BaMgAl (space group I4/mmm), +2% [110] uniaxial strain; DFT-HSE06; electronic density of states near the Fermi level (within about 0.2 eV) 0.579 states/eV per atom; total energy per atom referenced to zero strain 1.870 meV per atom; applied uniaxial stress (σ > 0 for tension) 0.853 GPa
Pd3S (space group Cmcm); r2SCAN+SOC (remark: The undoped crystal's own electrons and holes change the coefficient by 10 μV/K or more up to 10²¹ per cm³ at 300 K, up to 10²¹ at 600 K and up to 10²¹ at 900 K, and the second set's often at heavier doping and lower temperature too. Those values, of which some even have their sign reversed, hang on the overlap, and on giving electrons and holes the same relaxation time. r2SCAN can close a real gap. HSE06 gives these bands no gap); undoped electrical conductivity over relaxation time along the c axis at room temperature 100 ×10¹⁸ per Ω m s; undoped electrical conductivity over relaxation time along the c axis at 600 K 110 ×10¹⁸ per Ω m s; undoped electrical conductivity over relaxation time along the c axis at 900 K 130 ×10¹⁸ per Ω m s